With DFT (PBEsol), we obtain for cubic strontium aluminum technetium oxide (SrAlTcO6) in F-43m a total spin moment per formula unit of 0.00 μB.
Calculations on hexagonal intermetallic Hf5GaSn3 in P63/mcm with r2SCAN meta-GGA yield a magnetic moment per formula unit of 0.00 μB.
Calculations on cubic intermetallic TiAgCo4 in F-43m with DFT-LDA (remark: another spin order may be lower) yield a net magnetic moment of 4.15 μB per formula unit.
Calculations on cubic hafnium zinc nitride (Hf3Zn3N) in Fd-3m with DFT (PBEsol) yield a total magnetic moment per formula unit of 0.00 μB.
With DFT (PBEsol), we obtain for cubic intermetallic USn in Pm-3m (remark: another spin order may be lower) a total spin moment per formula unit of 3.18 μB.
Calculations on β-trilithium tantalate with r2SCAN meta-GGA yield a magnetic moment of 0.00 μB/formula unit.
With r2SCANh, we obtain for orthorhombic zinc beryllium oxide (ZnBe2O3) in Imm2 a total spin moment of 0.00 μB per formula unit.
With r2SCAN+rVV10, we obtain for RbPa3S6 in P21/m a magnetic moment of 4.0 μB/formula unit.
With r2SCAN meta-GGA, we obtain for hexagonal Ca3Mg6Ge2Si3 in P63/m a M_tot of 0.00 μB per formula unit.
Calculations on orthorhombic intermetallic AgTl2Bi2 in Amm2 with r2SCAN meta-GGA yield a magnetic moment per formula unit of 0.00 μB.
With r2SCAN+rVV10, we obtain for monoclinic LiAg4SbO4 in P2/c a net magnetic moment of 0.00 μB per formula unit.
Calculations on Sn3NbTe5 in P1 with r2SCAN+rVV10 yield a magnetic moment of 0.00 μB per formula unit.
Calculations on K2Na3TlO4 in Pmc21 with r2SCAN meta-GGA yield a magnetic moment per formula unit of 0.00 μB.
With HSE06+D3, we obtain for WBS4 in P21 a total spin moment of 0.00 μB/formula unit.
Calculations on hexagonal intermetallic Co4PdNi in P-6m2 with HSE06 hybrid DFT (remark: another spin order may be lower) yield a magnetic moment of 9.07 μB per formula unit.
Calculations on rhombohedral dysprosium oxide chloride (DyOCl) in R-3m with r2SCAN meta-GGA (remark: 4f moments left out) yield a magnetic moment of 0.00 μB/formula unit.
With PBEsol+SOC, we obtain for triclinic MnAl2S2Se2 in P1 (remark: another spin order may be lower) a net moment of 5.00 μB/formula unit.
Calculations on orthorhombic silver mercury gallium selenide (AgHgGaSe3) in C2221 with r2SCAN meta-GGA yield a total magnetic moment of 0.00 μB/formula unit.
With r2SCAN meta-GGA, we obtain for rhombohedral rubidium iridium niobium oxide (Rb2IrNb3O12) in R-3m a net magnetic moment of 2.00 μB per formula unit.
Calculations on rhombohedral magnesium silicofluoride (MgSiF6) in R-3 with r2SCAN0 yield a net moment m per formula unit of 0.00 Bohr magnetons.
Calculations on cubic intermetallic MnAg in Pm-3m with DFT (PBEsol) (remark: not the ground state) yield a total magnetic moment of 4.05 μB per formula unit.
Calculations on rhombohedral bismuth zinc fluoride (BiZnF6) in R-3 with DFT (PBEsol) yield a net moment per formula unit of 0.00 μB.
Calculations on tetragonal intermetallic RuPt4Ni3 in I4/mmm with WC (remark: another spin order may be lower) yield a magnetic moment of 2.63 μB/formula unit.
With r2SCAN+rVV10, we obtain for (NO)(B2F7) in P1 a net moment per formula unit of 0.00 μB.